{"compound": "C16H20BrN", "space_group": "P2_1, No. 4", "method": "r2SCAN+rVV10", "distance between the nearest carbon and hydrogen atoms [Å]": 1.08, "distance between the nearest carbon and nitrogen atoms [Å]": 1.29, "C–C nearest-neighbor distance [Å]": 1.38, "distance between the nearest carbon and bromine atoms [Å]": 1.91}
{"compound": "Mn2La2SrO7", "space_group": "I4/mmm, No. 139", "method": "r2SCAN+U", "distance between the nearest manganese and oxygen atoms [Å]": 1.95, "distance between the nearest lanthanum and oxygen atoms [Å]": 2.36, "distance between the nearest strontium and oxygen atoms [Å]": 2.75}
{"compound": "VTiCuS4", "space_group": "Pmma, No. 51", "method": "r2SCAN meta-GGA", "distance between the nearest copper and sulfur atoms [Å]": 2.22, "distance between the nearest vanadium and sulfur atoms [Å]": 2.37, "distance between the nearest titanium and sulfur atoms [Å]": 2.43}
{"compound": "Ga2CuRhLa", "space_group": "I-4m2, No. 119", "method": "r2SCAN meta-GGA", "distance between the nearest copper and gallium atoms [Å]": 2.46, "distance between the nearest rhodium and gallium atoms [Å]": 2.46, "distance between the nearest lanthanum and rhodium atoms [Å]": 3.31}
{"compound": "Zn2Pt2La3Si4", "space_group": "Immm, No. 71", "method": "r2SCAN meta-GGA", "distance between the nearest platinum and silicon atoms [Å]": 2.41, "distance between the nearest zinc and silicon atoms [Å]": 2.57, "distance between the nearest lanthanum and platinum atoms [Å]": 3.19, "distance between the nearest lanthanum and silicon atoms [Å]": 3.22}
{"compound": "ZrPd12Cu6", "space_group": "R-3", "method": "r2SCAN meta-GGA", "distance between the nearest palladium and copper atoms [Å]": 2.65, "Pd–Pd nearest-neighbor distance [Å]": 2.66, "distance between the nearest zirconium and palladium atoms [Å]": 2.77}
{"compound": "Ce4N2Te2Se", "space_group": "C2/m", "method": "r2SCAN+rVV10", "distance between the nearest cerium and nitrogen atoms [Å]": 2.21, "distance between the nearest cerium and selenium atoms [Å]": 2.96, "distance between the nearest cerium and tellurium atoms [Å]": 3.34}
{"compound": "KCuThSe2S", "space_group": "Cmcm", "method": "r2SCAN+rVV10", "distance between the nearest copper and sulfur atoms [Å]": 2.44, "distance between the nearest copper and selenium atoms [Å]": 2.44, "distance between the nearest thorium and sulfur atoms [Å]": 2.78, "distance between the nearest potassium and sulfur atoms [Å]": 3.23}
{"compound": "Sn2PbBaSe4", "space_group": "P2/m, No. 10", "method": "r2SCAN+rVV10", "distance between the nearest tin and selenium atoms [Å]": 3.01, "distance between the nearest lead and selenium atoms [Å]": 3.13, "distance between the nearest barium and selenium atoms [Å]": 3.18}
{"compound": "SnCrS3", "space_group": "P2_1/m, No. 11", "method": "r2SCAN+rVV10", "distance between the nearest chromium and sulfur atoms [Å]": 2.41, "distance between the nearest tin and sulfur atoms [Å]": 2.50}
{"compound": "PaHo2Rb2Se6", "space_group": "C2/m, No. 12", "method": "r2SCAN+rVV10", "distance between the nearest holmium and selenium atoms [Å]": 2.85, "distance between the nearest protactinium and selenium atoms [Å]": 2.87, "distance between the nearest rubidium and selenium atoms [Å]": 3.42}
{"compound": "CuCsS3", "space_group": "C2/c, No. 15", "method": "r2SCAN+rVV10", "S–S nearest-neighbor distance [Å]": 2.10, "distance between the nearest copper and sulfur atoms [Å]": 2.27, "distance between the nearest cesium and sulfur atoms [Å]": 3.52}